Calculated properties

[HSE06 + spin-orbit coupling] BaLa2N4Ti (Cmcm), hole carriers: S at carrier concentration 1e+18 cm⁻³ and T = 600 K = 761 μV/K, S at carrier concentration 1e+19 cm⁻³ and T = 600 K = 562 μV/K, S at carrier concentration 1e+20 cm⁻³ and T = 600 K = 364 μV/K, S at carrier concentration 1e+21 cm⁻³ and T = 600 K = 169 μV/K
[HSE06 + spin-orbit coupling] AlGa2N3 (Imm2), electrons in the conduction band: S at carrier concentration 1e+18 cm⁻³ and T = 600 K = -400 μV/K, S at carrier concentration 1e+19 cm⁻³ and T = 600 K = -210 μV/K, S at carrier concentration 1e+20 cm⁻³ and T = 600 K = -69 μV/K
[r²SCAN + spin-orbit coupling] C16H16CdO10S (C2), electrons (remark: The electrons are so heavy that they may hop rather than move in bands, which the calculation assumes): S at carrier concentration 1e+18 cm⁻³ and T = 600 K = -740 μV/K, S at carrier concentration 1e+19 cm⁻³ and T = 600 K = -542 μV/K, S at carrier concentration 1e+20 cm⁻³ and T = 600 K = -342 μV/K, S at carrier concentration 1e+21 cm⁻³ and T = 600 K = -129 μV/K
[r²SCAN + spin-orbit coupling] Si3Sr5 (I4/mcm), electrons in the conduction band (remark: The undoped crystal's own electrons and holes change the coefficient by 10 μV/K or more up to 10²¹ per cm³ at 300 K, up to 10²¹ at 600 K and up to 10²¹ at 900 K, and the second set's often at heavier doping and lower temperature too. Those values, of which some even have their sign reversed, hang on the overlap, and on giving electrons and holes the same relaxation time. r2SCAN can close a real gap. HSE06 gives these bands no gap): S at carrier concentration 1e+18 cm⁻³ and T = 600 K = 10 μV/K, S at carrier concentration 1e+19 cm⁻³ and T = 600 K = 9 μV/K, S at carrier concentration 1e+20 cm⁻³ and T = 600 K = 8 μV/K, S at carrier concentration 1e+21 cm⁻³ and T = 600 K = -20 μV/K
[HSE06 + spin-orbit coupling] Ba3F3N (P2_1/m), hole carriers: S at carrier concentration 1e+18 cm⁻³ and T = 600 K = 778 μV/K, S at carrier concentration 1e+19 cm⁻³ and T = 600 K = 579 μV/K, S at carrier concentration 1e+20 cm⁻³ and T = 600 K = 381 μV/K, S at carrier concentration 1e+21 cm⁻³ and T = 600 K = 182 μV/K
[r²SCAN + spin-orbit coupling] C15b Laves phase Cu4MgSn, electrons in the conduction band (remark: The undoped crystal's own electrons and holes change the coefficient by 10 μV/K or more up to 10²¹ per cm³ at 300 K, up to 10²¹ at 600 K and up to 10²¹ at 900 K, and the second set's often at heavier doping and lower temperature too. Those values, of which some even have their sign reversed, hang on the overlap, and on giving electrons and holes the same relaxation time. r2SCAN can close a real gap. HSE06 gives these bands no gap): S at carrier concentration 1e+18 cm⁻³ and T = 600 K = 11 μV/K, S at carrier concentration 1e+19 cm⁻³ and T = 600 K = 11 μV/K, S at carrier concentration 1e+20 cm⁻³ and T = 600 K = 11 μV/K, S at carrier concentration 1e+21 cm⁻³ and T = 600 K = 6 μV/K
[r²SCAN + spin-orbit coupling] P4RuSi4 (P1), hole carriers: S at carrier concentration 1e+18 cm⁻³ and T = 600 K = 686 μV/K, S at carrier concentration 1e+19 cm⁻³ and T = 600 K = 488 μV/K, S at carrier concentration 1e+20 cm⁻³ and T = 600 K = 299 μV/K, S at carrier concentration 1e+21 cm⁻³ and T = 600 K = 145 μV/K
[r²SCAN + spin-orbit coupling] HfO4Zn2 (C2/m), electrons in the conduction band: S at carrier concentration 1e+18 cm⁻³ and T = 600 K = -456 μV/K, S at carrier concentration 1e+19 cm⁻³ and T = 600 K = -262 μV/K, S at carrier concentration 1e+20 cm⁻³ and T = 600 K = -99 μV/K
[r²SCAN + spin-orbit coupling] AlInSrTe4 (P4/nbm), electrons in the conduction band (remark: The undoped crystal's own electrons and holes change the coefficient by 10 μV/K or more up to 10¹⁸ per cm³ at 900 K, and the second set's often at heavier doping and lower temperature too. Those values hang on the gap, and on giving electrons and holes the same relaxation time. r2SCAN usually makes a gap too narrow. HSE06 gives these bands a gap of 1.27 eV): S at carrier concentration 1e+18 cm⁻³ and T = 600 K = -426 μV/K, S at carrier concentration 1e+19 cm⁻³ and T = 600 K = -237 μV/K, S at carrier concentration 1e+20 cm⁻³ and T = 600 K = -105 μV/K
[HSE06 + spin-orbit coupling] Ca2N8Si5 (Cc), electrons in the conduction band: S at carrier concentration 1e+18 cm⁻³ and T = 600 K = -506 μV/K, S at carrier concentration 1e+19 cm⁻³ and T = 600 K = -310 μV/K, S at carrier concentration 1e+20 cm⁻³ and T = 600 K = -134 μV/K, S at carrier concentration 1e+21 cm⁻³ and T = 600 K = -29 μV/K
[HSE06 + spin-orbit coupling] brannerite-type MgV2O6 (C2/m), holes: S at carrier concentration 1e+18 cm⁻³ and T = 600 K = 786 μV/K, S at carrier concentration 1e+19 cm⁻³ and T = 600 K = 587 μV/K, S at carrier concentration 1e+20 cm⁻³ and T = 600 K = 389 μV/K, S at carrier concentration 1e+21 cm⁻³ and T = 600 K = 195 μV/K
[HSE06 + spin-orbit coupling] PtRuSb2Zr2 (I-42d), electrons in the conduction band: S at carrier concentration 1e+18 cm⁻³ and T = 600 K = -653 μV/K, S at carrier concentration 1e+19 cm⁻³ and T = 600 K = -456 μV/K, S at carrier concentration 1e+20 cm⁻³ and T = 600 K = -263 μV/K, S at carrier concentration 1e+21 cm⁻³ and T = 600 K = -108 μV/K
[r²SCAN + spin-orbit coupling] Al2MgSe4 (I-4), hole carriers: S at carrier concentration 1e+18 cm⁻³ and T = 600 K = 774 μV/K, S at carrier concentration 1e+19 cm⁻³ and T = 600 K = 575 μV/K, S at carrier concentration 1e+20 cm⁻³ and T = 600 K = 378 μV/K, S at carrier concentration 1e+21 cm⁻³ and T = 600 K = 191 μV/K
[r²SCAN + spin-orbit coupling] As3Ga4P (P-43m), electrons in the conduction band: S at carrier concentration 1e+18 cm⁻³ and T = 600 K = -356 μV/K, S at carrier concentration 1e+19 cm⁻³ and T = 600 K = -232 μV/K, S at carrier concentration 1e+20 cm⁻³ and T = 600 K = -161 μV/K
[r²SCAN + spin-orbit coupling] Ca2Sb (I4/mmm), hole carriers (remark: The undoped crystal's own electrons and holes change the coefficient by 10 μV/K or more up to 10²⁰ per cm³ at 300 K, up to 10²¹ at 600 K and up to 10²¹ at 900 K, and the second set's often at heavier doping and lower temperature too. Those values, of which some even have their sign reversed, hang on the gap, and on giving electrons and holes the same relaxation time. r2SCAN usually makes a gap too narrow. HSE06 gives these bands a gap of 0.43 eV): S at carrier concentration 1e+18 cm⁻³ and T = 600 K = -73 μV/K, S at carrier concentration 1e+19 cm⁻³ and T = 600 K = -67 μV/K, S at carrier concentration 1e+20 cm⁻³ and T = 600 K = 2 μV/K, S at carrier concentration 1e+21 cm⁻³ and T = 600 K = 114 μV/K
[HSE06 + spin-orbit coupling] Ba3As2P (P-62m), holes: S at carrier concentration 1e+18 cm⁻³ and T = 600 K = 627 μV/K, S at carrier concentration 1e+19 cm⁻³ and T = 600 K = 431 μV/K, S at carrier concentration 1e+20 cm⁻³ and T = 600 K = 249 μV/K, S at carrier concentration 1e+21 cm⁻³ and T = 600 K = 132 μV/K
[HSE06 + spin-orbit coupling] O6TiZr2 (P4_2/mnm), electrons in the conduction band: S at carrier concentration 1e+18 cm⁻³ and T = 600 K = -818 μV/K, S at carrier concentration 1e+19 cm⁻³ and T = 600 K = -619 μV/K, S at carrier concentration 1e+20 cm⁻³ and T = 600 K = -421 μV/K, S at carrier concentration 1e+21 cm⁻³ and T = 600 K = -224 μV/K
[HSE06 + spin-orbit coupling] BaCdFP (P4/nmm), electrons in the conduction band: S at carrier concentration 1e+18 cm⁻³ and T = 600 K = -463 μV/K, S at carrier concentration 1e+19 cm⁻³ and T = 600 K = -269 μV/K, S at carrier concentration 1e+20 cm⁻³ and T = 600 K = -106 μV/K
[r²SCAN + spin-orbit coupling] gallium orthovanadate (GaVO4) (C2/m), electrons in the conduction band: S at carrier concentration 1e+18 cm⁻³ and T = 600 K = -839 μV/K, S at carrier concentration 1e+19 cm⁻³ and T = 600 K = -641 μV/K, S at carrier concentration 1e+20 cm⁻³ and T = 600 K = -442 μV/K, S at carrier concentration 1e+21 cm⁻³ and T = 600 K = -243 μV/K
[HSE06 + spin-orbit coupling] AlSeSi (R-3m), hole carriers: S at carrier concentration 1e+18 cm⁻³ and T = 600 K = 567 μV/K, S at carrier concentration 1e+19 cm⁻³ and T = 600 K = 370 μV/K, S at carrier concentration 1e+20 cm⁻³ and T = 600 K = 186 μV/K, S at carrier concentration 1e+21 cm⁻³ and T = 600 K = 69 μV/K
[r²SCAN + spin-orbit coupling] ZnSn2F6 (P21/c), holes: S at carrier concentration 1e+18 cm⁻³ and T = 600 K = 774 μV/K, S at carrier concentration 1e+19 cm⁻³ and T = 600 K = 576 μV/K, S at carrier concentration 1e+20 cm⁻³ and T = 600 K = 378 μV/K, S at carrier concentration 1e+21 cm⁻³ and T = 600 K = 183 μV/K
[r²SCAN + spin-orbit coupling] scheelite-type samarium(III) arsenate, electrons in the conduction band: S at carrier concentration 1e+18 cm⁻³ and T = 600 K = -641 μV/K, S at carrier concentration 1e+19 cm⁻³ and T = 600 K = -447 μV/K, S at carrier concentration 1e+20 cm⁻³ and T = 600 K = -278 μV/K, S at carrier concentration 1e+21 cm⁻³ and T = 600 K = -142 μV/K
[HSE06 + spin-orbit coupling] hafnium titanate (HfTiO4) (Cmmm), electrons in the conduction band: S at carrier concentration 1e+18 cm⁻³ and T = 600 K = -736 μV/K, S at carrier concentration 1e+19 cm⁻³ and T = 600 K = -538 μV/K, S at carrier concentration 1e+20 cm⁻³ and T = 600 K = -345 μV/K, S at carrier concentration 1e+21 cm⁻³ and T = 600 K = -172 μV/K
[r²SCAN + spin-orbit coupling] alpha-NaVO3 (C2/c), electrons (remark: The electrons are so heavy that they may hop rather than move in bands, which the calculation assumes): S at carrier concentration 1e+18 cm⁻³ and T = 600 K = -892 μV/K, S at carrier concentration 1e+19 cm⁻³ and T = 600 K = -694 μV/K, S at carrier concentration 1e+20 cm⁻³ and T = 600 K = -495 μV/K, S at carrier concentration 1e+21 cm⁻³ and T = 600 K = -295 μV/K
[r²SCAN + spin-orbit coupling] Ba2O6SeSr (Fm-3m), electrons in the conduction band: S at carrier concentration 1e+18 cm⁻³ and T = 600 K = -531 μV/K, S at carrier concentration 1e+19 cm⁻³ and T = 600 K = -337 μV/K, S at carrier concentration 1e+20 cm⁻³ and T = 600 K = -178 μV/K, S at carrier concentration 1e+21 cm⁻³ and T = 600 K = -91 μV/K
[HSE06 + spin-orbit coupling] β-magnesium molybdate, electrons in the conduction band: S at carrier concentration 1e+18 cm⁻³ and T = 600 K = -753 μV/K, S at carrier concentration 1e+19 cm⁻³ and T = 600 K = -555 μV/K, S at carrier concentration 1e+20 cm⁻³ and T = 600 K = -358 μV/K, S at carrier concentration 1e+21 cm⁻³ and T = 600 K = -170 μV/K
[r²SCAN + spin-orbit coupling] Ca3Sb4Sr2 (P2_1/c), electrons in the conduction band (remark: The undoped crystal's own electrons and holes change the coefficient by 10 μV/K or more up to 10¹⁸ per cm³ at 300 K, up to 10²⁰ at 600 K and up to 10²⁰ at 900 K, and the second set's often at heavier doping and lower temperature too. Those values hang on the gap, and on giving electrons and holes the same relaxation time. r2SCAN usually makes a gap too narrow. HSE06 gives these bands a gap of 0.52 eV): S at carrier concentration 1e+18 cm⁻³ and T = 600 K = -97 μV/K, S at carrier concentration 1e+19 cm⁻³ and T = 600 K = -170 μV/K, S at carrier concentration 1e+20 cm⁻³ and T = 600 K = -308 μV/K, S at carrier concentration 1e+21 cm⁻³ and T = 600 K = -130 μV/K
[r²SCAN + spin-orbit coupling] HfLa2O5 (C2/c), hole carriers: S at carrier concentration 1e+18 cm⁻³ and T = 600 K = 789 μV/K, S at carrier concentration 1e+19 cm⁻³ and T = 600 K = 590 μV/K, S at carrier concentration 1e+20 cm⁻³ and T = 600 K = 392 μV/K, S at carrier concentration 1e+21 cm⁻³ and T = 600 K = 196 μV/K
[r²SCAN + spin-orbit coupling] Hg2GeSiAs4 (I-4), holes (remark: The undoped crystal's own electrons and holes change the coefficient by 10 μV/K or more up to 10¹⁹ per cm³ at 300 K, up to 10¹⁹ at 600 K and up to 10²⁰ at 900 K, and the second set's often at heavier doping and lower temperature too. Those values, of which some even have their sign reversed, hang on the gap, and on giving electrons and holes the same relaxation time. r2SCAN usually makes a gap too narrow): S at carrier concentration 1e+18 cm⁻³ and T = 600 K = -25 μV/K, S at carrier concentration 1e+19 cm⁻³ and T = 600 K = 123 μV/K, S at carrier concentration 1e+20 cm⁻³ and T = 600 K = 166 μV/K, S at carrier concentration 1e+21 cm⁻³ and T = 600 K = 76 μV/K
[HSE06 + spin-orbit coupling] claudetite II (diarsenic trioxide), hole carriers: S at carrier concentration 1e+18 cm⁻³ and T = 600 K = 642 μV/K, S at carrier concentration 1e+19 cm⁻³ and T = 600 K = 444 μV/K, S at carrier concentration 1e+20 cm⁻³ and T = 600 K = 251 μV/K, S at carrier concentration 1e+21 cm⁻³ and T = 600 K = 88 μV/K
[HSE06 + spin-orbit coupling] BiIrP (P2_1/c), hole carriers: S at carrier concentration 1e+18 cm⁻³ and T = 600 K = 270 μV/K, S at carrier concentration 1e+19 cm⁻³ and T = 600 K = 401 μV/K, S at carrier concentration 1e+20 cm⁻³ and T = 600 K = 219 μV/K, S at carrier concentration 1e+21 cm⁻³ and T = 600 K = 72 μV/K
[r²SCAN + spin-orbit coupling] scheelite-type praseodymium(III) arsenate, hole carriers (remark: The holes are so heavy that they may hop rather than move in bands, which the calculation assumes): S at carrier concentration 1e+18 cm⁻³ and T = 600 K = 862 μV/K, S at carrier concentration 1e+19 cm⁻³ and T = 600 K = 664 μV/K, S at carrier concentration 1e+20 cm⁻³ and T = 600 K = 465 μV/K, S at carrier concentration 1e+21 cm⁻³ and T = 600 K = 269 μV/K